DFT results

With r2SCAN, we obtain for trigonal BaPdPt₂Si₂ (P3̄m1, no. 164) a formation energy relative to the convex hull of 71 meV/atom, a cohesive energy (E_coh) of 5.34 eV atom⁻¹, a total DOS at the Fermi energy of 0.46 per eV per atom, an unrenormalized Sommerfeld coefficient γ0 of 6.48 mJ/(mol K²), a mass per unit volume of 9.70 g/cm3 and a formation energy with SOC of -0.851 eV atom⁻¹.
Calculations on MgNi3Al2 (P4/mmm) with r2SCAN yield a formation energy relative to the convex hull of 3 meV/atom, a cohesive energy (E_coh) of 4.32 eV atom⁻¹, a total DOS at the Fermi energy of 0.48 per eV per atom, an unrenormalized Sommerfeld coefficient γ0 of 6.84 mJ/(mol K²) and a mass per unit volume of 5.66 g/cm3.
With r2SCAN, we obtain for TiV2Re3 (P4/mmm) a formation energy relative to the convex hull of 0.0 meV/atom, a cohesive energy (E_coh) of 6.57 eV atom⁻¹, a total DOS at the Fermi energy of 0.48 per eV per atom, an unrenormalized Sommerfeld coefficient γ0 of 6.72 mJ/(mol K²), a mass per unit volume of 13.83 g/cm3 and a formation energy with SOC of -0.440 eV atom⁻¹.
Calculations on tetragonal GeHfNi₅ (P4/mmm, no. 123) with r2SCAN yield a formation energy relative to the convex hull of 76 meV/atom, a cohesive energy (E_coh) of 5.13 eV atom⁻¹, a total DOS at the Fermi energy of 0.22 per eV per atom, an unrenormalized Sommerfeld coefficient γ0 of 3.64 mJ/(mol K²), a mass per unit volume of 10.06 g/cm3 and a formation energy with SOC of -0.343 eV atom⁻¹.